Computed values

Crystal  Symmetry  Theory  Result
LaYAgAl  P4mm, #99  r2SCAN meta-GGA  energy above hull (E_hull) 26 meV atom⁻¹; atomization energy per atom 4.00 eV/atom; Fermi-level density of states 0.73 per eV per atom; bare electronic specific heat coefficient γ 6.92 mJ/(mol K²); ρ 5.88 g/cm3
Cu3Se2Cl  Cc, #9  r2SCAN meta-GGA  energy above hull (E_hull) 23 meV atom⁻¹; atomization energy per atom 3.33 eV/atom; Fermi-level density of states 0.64 per eV per atom; bare electronic specific heat coefficient γ 9.06 mJ/(mol K²); ρ 5.27 g/cm3
Y4Ni2Ag  Cc, #9  r2SCAN meta-GGA  energy above hull (E_hull) 82 meV atom⁻¹; atomization energy per atom 4.33 eV/atom; Fermi-level density of states 0.91 per eV per atom; bare electronic specific heat coefficient γ 14.98 mJ/(mol K²); ρ 5.92 g/cm3
BaIn3  Cmcm, #63  r2SCAN meta-GGA  energy above hull (E_hull) 74 meV atom⁻¹; atomization energy per atom 2.80 eV/atom; Fermi-level density of states 0.38 per eV per atom; bare electronic specific heat coefficient γ 3.56 mJ/(mol K²); ρ 6.46 g/cm3
Rb2NiMnSe4  Fddd, #70  r2SCAN+rVV10  energy above hull (E_hull) 65 meV atom⁻¹; atomization energy per atom 3.48 eV/atom; Fermi-level density of states 0.37 per eV per atom; bare electronic specific heat coefficient γ 7.04 mJ/(mol K²); ρ 4.40 g/cm3
Ca4Ni5P5  Cmcm  r2SCAN meta-GGA  energy above hull (E_hull) 33 meV atom⁻¹; atomization energy per atom 4.43 eV/atom; Fermi-level density of states 0.46 per eV per atom; bare electronic specific heat coefficient γ 15.3 mJ/(mol K²); ρ 4.45 g/cm3
Er3Cu4Ge4  Immm, #71  r2SCAN meta-GGA  energy above hull (E_hull) 0.0 meV atom⁻¹; Fermi-level density of states 0.19 per eV per atom; bare electronic specific heat coefficient γ 4.8 mJ/(mol K²); ρ 9.28 g/cm3
Zn2GaF8  P-1, #2  r2SCAN+rVV10  energy above hull (E_hull) 113 meV atom⁻¹; atomization energy per atom 3.62 eV/atom; Fermi-level density of states 0.41 per eV per atom; bare electronic specific heat coefficient γ 10.7 mJ/(mol K²); ρ 4.58 g/cm3
La3IrC4  C2/m, #12  r2SCAN meta-GGA  energy above hull (E_hull) 5 meV atom⁻¹; atomization energy per atom 6.61 eV/atom; Fermi-level density of states 0.20 per eV per atom; bare electronic specific heat coefficient γ 3.76 mJ/(mol K²); ρ 7.56 g/cm3; heat of formation with spin-orbit effects included -0.434 eV/atom
PdAu4In2  Cmmm, #65  r2SCAN meta-GGA  energy above hull (E_hull) 19 meV atom⁻¹; atomization energy per atom 3.47 eV/atom; Fermi-level density of states 0.36 per eV per atom; bare electronic specific heat coefficient γ 5.95 mJ/(mol K²); ρ 13.8 g/cm3; heat of formation with spin-orbit effects included -0.246 eV/atom
WRh2  Pnma, #62  r2SCAN meta-GGA  energy above hull (E_hull) 0.0 meV atom⁻¹; atomization energy per atom 6.55 eV/atom; Fermi-level density of states 0.49 per eV per atom; bare electronic specific heat coefficient γ 3.42 mJ/(mol K²); ρ 15.1 g/cm3; heat of formation with spin-orbit effects included -0.255 eV/atom
CaBi2NbO8  Cmmm, #65  r2SCAN meta-GGA  energy above hull (E_hull) 89 meV atom⁻¹; atomization energy per atom 4.91 eV/atom; Fermi-level density of states 0.15 per eV per atom; bare electronic specific heat coefficient γ 4.3 mJ/(mol K²); ρ 6.78 g/cm3; heat of formation with spin-orbit effects included -1.848 eV/atom
KZn3F9  P6/mmm  r2SCAN meta-GGA  energy above hull (E_hull) 39 meV atom⁻¹; atomization energy per atom 3.28 eV/atom; Fermi-level density of states 0.36 per eV per atom; bare electronic specific heat coefficient γ 10.9 mJ/(mol K²); ρ 3.78 g/cm3
La2Ni12P5  P21/m, #11  r2SCAN meta-GGA  energy above hull (E_hull) 0.0 meV atom⁻¹; atomization energy per atom 4.96 eV/atom; Fermi-level density of states 0.67 per eV per atom; bare electronic specific heat coefficient γ 30.2 mJ/(mol K²); ρ 7.60 g/cm3
Ca3La3Ge4  Amm2, #38  r2SCAN meta-GGA  energy above hull (E_hull) 34 meV atom⁻¹; atomization energy per atom 4.19 eV/atom; Fermi-level density of states 0.39 per eV per atom; bare electronic specific heat coefficient γ 9.1 mJ/(mol K²); ρ 4.93 g/cm3
La4Ni3Pb4  R3, #146  r2SCAN meta-GGA  energy above hull (E_hull) 205 meV atom⁻¹; atomization energy per atom 4.11 eV/atom; Fermi-level density of states 0.70 per eV per atom; bare electronic specific heat coefficient γ 18.0 mJ/(mol K²); ρ 8.89 g/cm3; heat of formation with spin-orbit effects included -0.405 eV/atom
Ca2Rh3CuAs4  P-4m2  r2SCAN meta-GGA  energy above hull (E_hull) 106 meV atom⁻¹; atomization energy per atom 4.32 eV/atom; Fermi-level density of states 0.55 per eV per atom; bare electronic specific heat coefficient γ 13.0 mJ/(mol K²); ρ 6.93 g/cm3
Ti6Fe5  Immm  r2SCAN meta-GGA  energy above hull (E_hull) 109 meV atom⁻¹; atomization energy per atom 4.77 eV/atom; Fermi-level density of states 0.40 per eV per atom; bare electronic specific heat coefficient γ 10.3 mJ/(mol K²); ρ 6.32 g/cm3
Li3ZnGa  P21/m, #11  r2SCAN meta-GGA  energy above hull (E_hull) 5 meV atom⁻¹; atomization energy per atom 2.08 eV/atom; Fermi-level density of states 0.23 per eV per atom; bare electronic specific heat coefficient γ 2.75 mJ/(mol K²); ρ 3.47 g/cm3
Sc5Pt2As  I4/mcm, #140  r2SCAN meta-GGA  energy above hull (E_hull) 86 meV atom⁻¹; atomization energy per atom 5.39 eV/atom; Fermi-level density of states 0.66 per eV per atom; bare electronic specific heat coefficient γ 12.48 mJ/(mol K²); ρ 7.15 g/cm3; heat of formation with spin-orbit effects included -1.097 eV/atom
Cu2ZnIn  P4/mmm, #123  r2SCAN meta-GGA  energy above hull (E_hull) 77 meV atom⁻¹; atomization energy per atom 2.93 eV/atom; Fermi-level density of states 0.17 per eV per atom; bare electronic specific heat coefficient γ 1.56 mJ/(mol K²); ρ 8.81 g/cm3
CaYMn4Ge4  P4/mmm, #123  r2SCAN meta-GGA  energy above hull (E_hull) 1 meV atom⁻¹; atomization energy per atom 4.01 eV/atom; Fermi-level density of states 0.28 per eV per atom; bare electronic specific heat coefficient γ 6.7 mJ/(mol K²); ρ 5.74 g/cm3
Ba2AlSe4  P21/m, #11  r2SCAN+rVV10  energy above hull (E_hull) 44 meV atom⁻¹; atomization energy per atom 4.49 eV/atom; Fermi-level density of states 0.07 per eV per atom; bare electronic specific heat coefficient γ 1.19 mJ/(mol K²); ρ 4.93 g/cm3
TiFe4Ir  F-43m  r2SCAN meta-GGA  energy above hull (E_hull) 116 meV atom⁻¹; atomization energy per atom 5.28 eV/atom; Fermi-level density of states 0.83 per eV per atom; bare electronic specific heat coefficient γ 11.70 mJ/(mol K²); ρ 9.99 g/cm3; heat of formation with spin-orbit effects included -0.205 eV/atom